{"formula": "(001) BaCaCoN2 surface", "sg": "C2/m", "xc": "DFT (r2SCAN)", "surface energy γ [J/m^2]": 0.47}
{"formula": "(201) PrIr2Si2 surface", "sg": "Pnma", "xc": "DFT (r2SCAN)", "surface energy γ [J/m^2]": 1.53}
{"formula": "Cs2LuAgF6", "sg": "Fm-3m", "case": "(110) surface, 6.4 Å film", "xc": "DFT (PBEsol)", "surface energy γ [J/m^2]": 0.27}
{"formula": "(11-20) Ba2AgAuAs2 surface", "sg": "P-6m2", "case": "film 9.1 angstroms in thickness", "xc": "DFT (PBEsol)", "surface energy γ [J/m^2]": 0.78}
{"formula": "PdF4", "sg": "Fdd2", "case": "(101) surface", "xc": "DFT (r2SCAN)", "remark": "may be polar", "surface energy γ [J/m^2]": 0.41}
{"formula": "(112) Ba4Sr4Ca4H5F19 surface", "sg": "P-42m", "xc": "DFT (r2SCAN)", "surface energy γ [J/m^2]": 0.41}
{"formula": "(10-11) NiPt surface", "sg": "R-3m", "case": "top layer half a plane of Ni, then Pt", "xc": "DFT (r2SCAN)", "surface energy γ [J/m^2]": 2.29}
{"formula": "(100) LiFeP2O7 surface", "sg": "P2_1", "xc": "r²SCAN+U", "surface energy γ [J/m^2]": 0.61}
{"formula": "(11-28) YZnGe surface", "sg": "P6_3/mmc", "xc": "DFT (r2SCAN)", "surface energy γ [J/m^2]": 1.30}
{"formula": "(201) Ga3BO6 surface", "sg": "Pnma", "xc": "DFT (r2SCAN)", "surface energy γ [J/m^2]": 1.46}
{"formula": "TiNb3Te3I5", "sg": "Cm", "case": "(010) surface", "xc": "r²SCAN+rVV10", "surface energy γ [J/m^2]": 0.49}
{"formula": "Ni16CoSi7O32", "sg": "P-43m", "case": "(210) surface", "xc": "r²SCAN+U", "remark": "may be polar", "surface energy γ [J/m^2]": 1.97}
{"formula": "(001) Sr2MgP2 surface", "sg": "Cmc2_1", "xc": "r²SCAN+rVV10", "remark": "may be polar", "surface energy γ [J/m^2]": 0.96}
{"formula": "(101) HfCuGe surface", "sg": "Pnma", "xc": "DFT (r2SCAN)", "surface energy γ [J/m^2]": 1.79}
{"formula": "(012) CdSiAsP surface", "sg": "I2_12_12_1", "xc": "DFT (r2SCAN)", "surface energy γ [J/m^2]": 0.72}
{"formula": "(20-1) Sr4Nb5O15 surface", "sg": "C2/m", "xc": "DFT (r2SCAN)", "surface energy γ [J/m^2]": 1.32}
{"formula": "SrZnCr2O8", "sg": "R-3", "case": "(11-212) surface, ending in 2 O (out of SrZnCr2O8) over SrZnCr2O6 (out of SrZnCr2O8) and SrZnCr2O8", "xc": "DFT (r2SCAN)", "surface energy γ [J/m^2]": 0.38}
{"formula": "Nb4Ru", "sg": "C2/m", "case": "(100) surface, 12.9 Å film", "xc": "MACE-MPA-0 (machine-learned potential)", "surface energy γ [J/m^2]": 2.63}
{"formula": "(111) SrPdCd4 surface", "sg": "Pmma", "xc": "DFT (r2SCAN)", "surface energy γ [J/m^2]": 0.77}
{"formula": "(10-10) Ti2FeAl3 surface", "sg": "P6_3/mmc", "case": "film 8.7 angstroms in thickness", "xc": "DFT (PBEsol)", "surface energy γ [J/m^2]": 1.79}
{"formula": "(11-20) Rb2HfF6 surface", "sg": "P-3m1", "case": "film 6.1 angstroms in thickness", "xc": "PET-MAD-S 1.6 (machine-learned potential)", "surface energy γ [J/m^2]": 0.37}
{"formula": "(110) Zr2AuZn surface", "sg": "Pmmn", "xc": "DFT (r2SCAN)", "surface energy γ [J/m^2]": 1.61}
{"formula": "(411) CrIn4 surface", "sg": "Im-3m", "xc": "DFT (r2SCAN)", "surface energy γ [J/m^2]": 0.72}
{"formula": "(10-11) YNb6Sn6 surface", "sg": "P6/mmm", "case": "top layer 2 Sn, then 3 Nb", "xc": "DFT (r2SCAN)", "surface energy γ [J/m^2]": 1.59}